{"formula": "orthorhombic Ti₃Te", "sg": "Cmcm", "xc": "r2SCAN", "unit-cell volume [Å³]": 295.9, "number of formula units Z": 4, "volume per atom [Å³]": 18.49}
{"formula": "monoclinic Au₂P₃", "sg": "C2/m", "xc": "r2SCAN", "unit-cell volume [Å³]": 384.2, "number of atoms in the cell": 20}
{"formula": "monoclinic BiCdS₂Br", "sg": "C2/m", "xc": "rMS-RPBEl", "unit-cell volume [Å³]": 537.4, "number of atoms in the cell": 20, "volume per atom [Å³]": 26.87}
{"formula": "triclinic La₂Ca₃SrSb₂O₁₂", "sg": "P1", "xc": "r2SCAN+rVV10", "unit-cell volume [Å³]": 275.4, "number of atoms in the cell": 20}
{"formula": "trigonal MoWAs₂Br₂", "sg": "P3m1", "xc": "LDA", "unit-cell volume (6 atoms) [Å³]": 115.3, "volume per atom [Å³]": 19.21}
{"formula": "tetragonal LiInS₂ (lithium indium sulfide)", "sg": "P-4m2", "xc": "PET-MAD-S 1.6+D3(BJ) (machine-learned potential)", "unit-cell volume (Z = 1) [Å³]": 88.87}
{"formula": "cubic NiNaCs₂F₆", "sg": "Fm-3m", "xc": "PBE", "unit-cell volume [Å³]": 680.5, "number of formula units Z": 4, "volume per atom [Å³]": 17.01}
{"formula": "tetragonal PtTa₈", "sg": "I4/mmm", "xc": "PET-MAD-S 1.6 (machine-learned potential)", "unit-cell volume [Å³]": 316.4, "number of formula units Z": 2, "volume per atom [Å³]": 17.58}
{"formula": "monoclinic InSr₂LiB₄O₁₀", "sg": "P2₁/c", "xc": "r2SCAN", "unit-cell volume [Å³]": 816.5, "number of formula units Z": 4}
{"formula": "CsAgPo", "sg": "P4/nmm", "xc": "CAM-B3LYP+SOC", "unit-cell volume [Å³]": 241.0, "number of atoms in the cell": 6}
{"formula": "hexagonal niobium disilicide", "xc": "rVV10", "unit-cell volume (Z = 3) [Å³]": 134.5}
{"formula": "ScCo2Sn", "sg": "Fm-3m", "xc": "MACE-MPA-0 (machine-learned potential)", "unit-cell volume [Å³]": 237.5, "number of formula units Z": 4, "volume per atom [Å³]": 14.85}
{"formula": "Ta2V3W", "sg": "R-3m", "xc": "PBEsol", "unit-cell volume (hexagonal axes) [Å³]": 273.8, "number of formula units Z": 3}
{"formula": "CrWCN", "sg": "R3m", "xc": "SevenNet-0 (machine-learned potential)", "unit-cell volume (hexagonal axes, Z = 3) [Å³]": 117.7, "volume per atom [Å³]": 9.808}
{"formula": "orthorhombic Sn₄Se₂STe", "sg": "Cmmm", "xc": "HSE06", "unit-cell volume [Å³]": 439.1, "number of formula units Z": 2}
{"formula": "monoclinic TaW₂Nb", "sg": "P2/m", "xc": "PBE", "unit-cell volume [Å³]": 67.92, "number of formula units Z": 1, "volume per atom [Å³]": 16.98}
{"formula": "cubic SnTh₃", "sg": "Pm-3m", "xc": "PBE", "unit-cell volume [Å³]": 120.6, "number of atoms in the cell": 4}
{"formula": "Mg6Cu2Zn", "sg": "Immm", "xc": "r2SCAN", "unit-cell volume (Z = 4) [Å³]": 668.5}
{"formula": "orthorhombic AlNiCu₂", "sg": "Pmma", "xc": "r2SCAN", "unit-cell volume [Å³]": 93.28, "number of atoms in the cell": 8, "volume per atom [Å³]": 11.66}
{"formula": "Er6MnTe2", "sg": "P-62m", "xc": "r2SCAN", "unit-cell volume [Å³]": 237.7, "number of atoms in the cell": 9, "volume per atom [Å³]": 26.41}
{"formula": "orthorhombic LuLa₃S₄", "sg": "Cmmm", "xc": "r2SCAN+SOC", "unit-cell volume (Z = 2) [Å³]": 383.1}
{"formula": "In8Al4P6SbAs5", "sg": "Cm", "xc": "PBEsol", "unit-cell volume (48 atoms) [Å³]": 1220}
{"formula": "tetragonal Cu₈Si", "sg": "I4/mmm", "xc": "r2SCAN", "unit-cell volume [Å³]": 207.2, "number of atoms in the cell": 18}
{"formula": "CuMnInTe3", "sg": "Cm", "xc": "r2SCAN", "unit-cell volume [Å³]": 367.8, "number of atoms in the cell": 12}
{"formula": "InB3N4", "sg": "Pmm2", "xc": "PBE+D3(BJ)", "unit-cell volume [Å³]": 88.37, "number of atoms in the cell": 8}
{"formula": "monoclinic Pb₂Rb₂Te₃", "sg": "C2/c", "xc": "r2SCAN+rVV10", "unit-cell volume [Å³]": 1132, "number of atoms in the cell": 28}
{"formula": "GeTe2", "sg": "I-42d", "xc": "PBEsol", "unit-cell volume [Å³]": 380.7, "number of atoms in the cell": 12}
{"formula": "CuRhSe2S2", "sg": "P21/c", "xc": "r2SCAN", "unit-cell volume (12 atoms) [Å³]": 210.7, "volume per atom [Å³]": 17.56}
{"formula": "monoclinic AlGa₃As₄", "sg": "Cm", "xc": "LDA", "unit-cell volume [Å³]": 354.1, "number of formula units Z": 2}
{"formula": "monoclinic Al₄AsPSb₂", "sg": "Pm", "xc": "PET-MAD-S 1.6 (machine-learned potential)", "unit-cell volume [Å³]": 202.7, "number of atoms in the cell": 8, "volume per atom [Å³]": 25.34}
{"formula": "tetragonal La₄GeS₃", "sg": "I4/mmm", "xc": "r2SCAN", "unit-cell volume [Å³]": 431.5, "number of atoms in the cell": 16, "volume per atom [Å³]": 26.97}
{"formula": "rhombohedral NbTaCN", "sg": "R3m", "xc": "SevenNet-0 (machine-learned potential)", "unit-cell volume (hexagonal axes, Z = 3) [Å³]": 134.9, "volume per atom [Å³]": 11.24}